ZnSiF6 (R-3)
functional: HSE06 hybrid DFT
formation energy per atom: -3.01 eV/atom

Pt6 V1 Zn1 (P4/mmm)
functional: r2SCAN meta-GGA
formation energy per atom: -0.49 eV/atom

Fe1 Ge3 Sc3 (C2/m)
functional: r2SCAN meta-GGA
formation energy per atom: -0.74 eV/atom

Al6P3As2Sb (Pmm2)
functional: optB88-vdW
remark: doubtful: it includes the strain energy of another functional's geometry
formation energy per atom: -0.57 eV/atom

Bi2 Si1 Ta4 (I4/mcm), nonmagnetic calculation
functional: r²SCAN+rVV10
formation energy per atom: -0.14 eV/atom

Ag2 Fe1 O4 (Fddd)
functional: r²SCAN+U
formation energy per atom: -0.58 eV/atom

Ni1 O8 Pd1 V2 (P-3m1)
functional: r²SCAN+U
formation energy per atom: -1.58 eV/atom

SrCa2Ni9 (R-3m)
functional: OFR2
remark: doubtful: it includes the strain energy of another functional's geometry
formation energy per atom: -0.09 eV/atom

anglesite (PbSO4) (Pnma)
functional: MS2
formation energy per atom: -1.44 eV/atom
experiment: formation enthalpy = -1.5891 eV/atom (anglesite, 298.15 K)

As6 Co1 Mn1 (C2/m)
functional: r2SCAN meta-GGA
formation energy per atom: -0.21 eV/atom

PrNi2AlSi2 (Cmmm)
functional: DFT (PBEsol)
formation energy per atom: -0.70 eV/atom

Fe7 K5 O13 (F23)
functional: r²SCAN+U
formation energy per atom: -1.69 eV/atom

N1 Ni2 Ti6 (C2/m)
functional: SevenNet-0 (machine-learned potential)
formation energy per atom: -0.66 eV/atom

Fe2 Rh5 Si1 (Pbam)
functional: r2SCAN meta-GGA
formation energy per atom: -0.41 eV/atom

S3 Sb1 Sc4 (P63/mmc)
functional: r²SCAN+rVV10
formation energy per atom: -1.88 eV/atom

Fe12 P7 Tb2 (Pm)
functional: r2SCAN meta-GGA
formation energy per atom: -0.56 eV/atom

Br6 K2 Mg1 Mn1 (P21/c)
functional: r²SCAN+U+rVV10
formation energy per atom: -1.68 eV/atom

Ca2PtAu (P21/m)
functional: SevenNet-l3i5 (machine-learned potential)
formation energy per atom: -0.87 eV/atom

Cl8 Cs3 Fe2 (C2/m)
functional: r²SCAN+U+rVV10
formation energy per atom: -1.71 eV/atom

V4Nb2MoWSe16 (Amm2)
functional: rVV10
formation energy per atom: -0.65 eV/atom

CaGeO3 perovskite (Pnma)
functional: r2SCAN meta-GGA
formation energy per atom: -2.47 eV/atom
experiment: CaGeO3 (triclinic, P-1): formation enthalpy = -1285.3 kJ/mol (298 K)

YPd3Sb2 (C2/m)
functional: r2SCAN meta-GGA
formation energy per atom: -0.78 eV/atom

Bi1 O6 Ti1 W1 (R3)
functional: r2SCAN meta-GGA
formation energy per atom: -2.25 eV/atom

Bi2 Cd1 Pb1 (I-42d)
functional: DFT-LDA
formation energy per atom: 0.15 eV/atom